[r2SCAN shifted to the HSE06 gap] tetragonal BaAu₂F₈ in I422: RI (long-wavelength limit) = 1.58, optical dielectric constant = 2.50, optical constant n at 589 nm = 1.60, zero-frequency electronic birefringence Δn(0) = 0.098, double refraction for 589 nm light = 0.105, Abbe number = 46
[WC] wurtzite BeSe, +3% biaxial strain in the (11-20) plane, other dimensions held: strain energy per atom = 17.06 meV/atom, average in-plane stress (tensile positive) = 5.285 GPa
[DFT (r2SCAN)] Ni4VW3O16 in C2: formation energy = -1.94 eV per atom
[r2SCANh] tetragonal ordered Cd₀.₈Zn₀.₂Se₀.₂Te₀.₈ in I-4m2, Cd_Te⁰ (next to 2 Cd and 2 Zn), 30-atom cell: computed largest spacing between adjacent energy levels near the Fermi level = 0.814 eV, computed E_LUMO − E_HOMO = 0.814 eV
[r2SCAN+rVV10 with independent particles and HSE06's gap] tetragonal ordered MgTe₀.₇₅Se₀.₂₅ in P-4m2: Abbe number = 13.4, polarization anisotropy of the absorption onset = 0.08 eV, ion-clamped dielectric constant within the independent-particle approximation (IPA) = 4.99, maximum theoretical power conversion efficiency (PCE) of a solar absorber layer 500 nm thick = 3.1 %, optical absorption coefficient α at 589 nm = 0.00 per μm
[DFT (r2SCAN)] CsNa2Be6(BO3)5 in C2: ω_max = 1479 cm⁻¹, highest LO phonon frequency at Γ = 1479 cm⁻¹, phonon band center = 597 cm⁻¹, Debye temperature from the mean lattice vibrational frequency = 1146 K, maximum phonon gap = 128 cm⁻¹, zero-point energy = 111.1 meV/atom
[DFT (r2SCAN)] LaAg4Zn in F-43m: incompressibility = 82 GPa
[r2SCAN+rVV10] tetragonal Fr₂SeBr₄Cl₂ in I4/mmm: formation energy = -1.19 eV per atom